Computed values

[r²SCAN] In5 Mg1 S8 (F4̄3m): DOS(EF) = 0.20 per eV per atom
[r²SCAN shifted to the HSE06 gap with spin–orbit coupling] At2 H12 Sr7 (P6̄): n(0) = 2.04, optical permittivity ε_opt = 4.17, index of refraction at 589 nm = 2.13, birefringence in the long-wavelength limit = 0.021, birefringence value (Δn) at λ = 589 nm = 0.032, constringence = 17